Compound	Symmetry	Functional	Result
SbNbO<sub>4</sub>	Cmmm, #65	SevenNet-0 (machine-learned potential)	unit-cell volume (12 atoms) 166.7 Å³
Ti<sub>4</sub>Mn<sub>6</sub>AlGe (titanium manganese aluminum germanide)	P-3m1, #164	r²SCAN	conventional cell volume (12 atoms) 172.2 Å³
Sn2O3	C2/m	r2SCAN+D3(BJ)	unit cell volume 315.7 Å³; number of formula units Z 4
YScTa<sub>2</sub>O<sub>8</sub> (yttrium scandium tantalum oxide)	C2, #5	MACE-MPA-0 (machine-learned potential)	cell volume V 288.1 Å³; number of formula units Z 2; volume per atom 12.00 Å³
Zn<sub>5</sub>S<sub>4</sub>Se	Cm, #8	GGA-PBEsol	conventional cell volume 396.7 Å³; number of formula units Z 2; volume per atom 19.83 Å³
PbGe4O10	Pnnm	r2SCAN+rVV10	volume of the conventional unit cell 300.3 Å³; number of atoms in the cell 30
AlB2-type LuB2	P6/mmm	r²SCAN	conventional cell volume 33.34 Å³; number of atoms in the cell 3
La<sub>2</sub>PtTe (lanthanum platinum telluride)	R-3m, #166	HSE	unit cell volume (hexagonal axes) 373.0 Å³; number of atoms in the cell 12; volume per atom 31.09 Å³
La<sub>2</sub>YScO<sub>8</sub> (lanthanum yttrium scandium oxide)	Cm, #8	MACE-MPA-0+D3(BJ) (machine-learned potential)	cell volume V 326.8 Å³; number of formula units Z 2; volume per atom 13.62 Å³
RbNaTa<sub>2</sub>O<sub>6</sub> (rubidium sodium tantalum oxide)	Amm2, #38	r2SCAN+rVV10	volume of the unit cell 252.4 Å³; number of atoms in the cell 20
K<sub>3</sub>F<sub>2</sub>Br	Immm, #71	GGA-PBEsol	unit cell volume 298.2 Å³; number of atoms in the cell 12
Mn<sub>8</sub>BC<sub>3</sub>	P422, #89	GGA-PBEsol	volume of the conventional unit cell 99.72 Å³; number of atoms in the cell 12
CaMnIrGe2	I-4m2	GGA-PBEsol	volume of the conventional unit cell (Z = 2) 172.3 Å³
K-Cd-Bi compound KCdBi	P4/nmm, #129	GGA-PBEsol	unit cell volume 197.8 Å³; number of atoms in the cell 6; volume per atom 32.96 Å³
Ti2RuNi2Si5	P4mm	r²SCAN	unit cell volume 126.9 Å³; number of formula units Z 1
Ni<sub>9</sub>O<sub>8</sub>F<sub>2</sub>	R-3m, #166	r2SCAN+U	unit cell volume (hexagonal axes) 544.4 Å³; number of formula units Z 3; volume per atom 9.550 Å³
FeSbO<sub>4</sub>	P2/c, #13	r2SCANh	unit cell volume 146.6 Å³; number of atoms in the cell 12
FrLi2H3	Cmcm	r²SCAN	unit cell volume (Z = 4) 456.7 Å³
Ba2Au4ZnGaIn2	C222	HSE	unit cell volume (20 atoms) 501.2 Å³; volume per atom 25.06 Å³
Ga<sub>2</sub>AlN<sub>3</sub> (gallium aluminum nitride)	P3m1, #156	PET-OMat-S (machine-learned potential)	unit-cell volume (6 atoms) 68.28 Å³
Hf<sub>2</sub>NbTa<sub>2</sub>C<sub>5</sub> (hafnium niobium tantalum carbide)	Imm2, #44	LAK	unit cell volume (20 atoms) 237.7 Å³; volume per atom 11.89 Å³
Tm-Ni-Sn compound Tm<sub>2</sub>Ni<sub>2</sub>Sn	P4/mbm, #127	r²SCAN	unit cell volume (10 atoms) 188.1 Å³
SbVO<sub>4</sub>	Cmc2<sub>1</sub>, #36	r²SCAN	cell volume (Z = 4) 307.3 Å³
PtPd<sub>2</sub>NiGe<sub>4</sub> (platinum palladium nickel germanide)	Pm, #6	r²SCAN	unit cell volume 124.4 Å³; number of formula units Z 1
GaNa<sub>2</sub>BO<sub>4</sub>	P-1, #2	r²SCAN	conventional cell volume 165.1 Å³; number of atoms in the cell 16
Tl<sub>3</sub>ZnF<sub>5</sub> (thallium zinc fluoride)	P1, #1	r²SCAN	conventional cell volume 168.9 Å³; number of atoms in the cell 9
Ge<sub>3</sub>SiO<sub>8</sub>	Cmmm, #65	GGA-PBE	volume of the unit cell (24 atoms) 223.2 Å³
CsPN<sub>2</sub>	C2/c, #15	r²SCAN	volume of the unit cell 317.1 Å³; number of atoms in the cell 16
HfNbO4	C2/c	r²SCAN	unit-cell volume (24 atoms) 266.9 Å³
CaCl2-type CaBr<sub>2</sub>	-	r²SCAN	conventional cell volume 198.5 Å³; number of atoms in the cell 6
Sr-Zn-Ga-Pb compound Sr<sub>2</sub>Zn<sub>3</sub>Ga<sub>4</sub>Pb	P-4m2, #115	GGA-PBEsol	cell volume V (Z = 1) 214.6 Å³; volume per atom 21.46 Å³
MgTe (magnesium telluride)	R-3m, #166	rev-vdW-DF2	unit cell volume (hexagonal axes) 399.3 Å³; number of atoms in the cell 12